Calculated properties

NaV$_{2}$O$_{4}$ in C2/c, no. 15 | AM05 | spin moment of V 0.00 μB